Calculated properties

Cu2WO4 in P-1, Ta on W's site, site 2i at 0.49 0.07 0.82
functional: r²SCAN with HSE06 band edges
remark: further charges may be stable
E<sub>ZPL</sub> (electron capture, initial charge 0): 1.79 eV
relaxation energy for electron capture in charge state 0: 0.21 eV
average phonon energy for electron capture in charge state 0: 62 meV
lower-bound Huang-Rhys factor for capture of an electron by the defect with charge 0: 3.3
classical electron capture barrier for charge state 0: 3.07 eV
E<sub>em</sub> (radiative e⁻ capture, initial charge 0): 1.59 eV

tritin octafluoride (Sn<sub>3</sub>F<sub>8</sub>) in P2<sub>1</sub>/c, #14, sulfur dopant on a fluorine site, at (0.31, 0.04, 0.14) on a 4e lattice site
functional: r²SCAN+rVV10 with HSE06 band edges
E<sub>ZPL</sub> (electron capture, initial charge 0): 2.82 eV
relaxation energy for electron capture in charge state 0: 1.23 eV
average phonon energy for electron capture in charge state 0: 44 meV
lower-bound Huang-Rhys factor for capture of an electron by the defect with charge 0: 28.1
classical electron capture barrier for charge state 0: 0.51 eV
E<sub>em</sub> (radiative e⁻ capture, initial charge 0): 1.59 eV

Zn<sub>8</sub>Se<sub>7</sub>S in F-43m, #216, sulfur interstitial
functional: r²SCAN with HSE06 band edges
E<sub>ZPL</sub> (electron capture, initial charge +1): 2.16 eV
relaxation energy for electron capture in charge state +1: 0.28 eV
average phonon energy for electron capture in charge state +1: 33 meV
lower-bound Huang-Rhys factor for capture of an electron by the defect with charge +1: 8.6
classical electron capture barrier for charge state +1: 3.10 eV
E<sub>em</sub> (radiative e⁻ capture, initial charge +1): 1.87 eV

Zr<sub>3</sub>Ca<sub>2</sub>O<sub>8</sub> in C2/m, #12, calcium-on-zirconium antisite defect, 2a site at (0, 0, 0)
functional: r²SCAN with HSE06 band edges
remark: further charges may be stable
E<sub>ZPL</sub> (electron capture, initial charge -1): 4.00 eV
relaxation energy for electron capture in charge state -1: 1.27 eV
average phonon energy for electron capture in charge state -1: 51 meV
lower-bound Huang-Rhys factor for capture of an electron by the defect with charge -1: 25.1
classical electron capture barrier for charge state -1: 1.47 eV
E<sub>em</sub> (radiative e⁻ capture, initial charge -1): 2.73 eV